Simulation summary

When the AlMgCa₆(101) surface (I4/mmm, no. 139) (top layer a half-occupied layer of Mg, then Ca) is calculated with DFT-r2SCAN, the isotropic surface stress f (tensile positive) is 0.7 N/m. When the ThCr2Si2-type Co₂SrP₂(103) surface (I4/mmm, no. 139) (top layer Co, then P) is calculated with DFT-r2SCAN, the isotropic surface stress f (tensile positive) is 0.7 N/m. We ran DFT-r2SCAN on the W₂YLiO₈(011) surface (P2/c, no. 13) (top layer O, then a half-occupied layer of Li₂O₂ and W) and found that its isotropic surface stress f (tensile positive) is 1.3 N/m. When the fluorite-type CoSi₂(110) surface (Fm3̄m, no. 225) (top layer CoSi₂, then CoSi₂) is calculated with DFT-r2SCAN, the isotropic surface stress f (tensile positive) is 1.7 N/m.